{"compound": "NbTaC2", "space_group": "P4/mmm, #123", "method": "r²SCAN", "unit-cell volume [Å³]": 45.18, "number of formula units Z": 1}
{"compound": "HgBa2CoO4", "space_group": "P4/mmm, #123", "method": "MACE-MPA-0 (machine-learned potential)", "unit cell volume (Z = 1) [Å³]": 150.6}
{"compound": "Pb2AlTaO6", "space_group": "R-3, #148", "method": "rMS-RPBEl", "cell volume (hexagonal axes) [Å³]": 370.0, "number of formula units Z": 3}
{"compound": "Mg3HgTe4", "space_group": "Pm, #6", "method": "GGA-PBEsol", "unit cell volume [Å³]": 269.2, "number of formula units Z": 1, "volume per atom [Å³]": 33.66}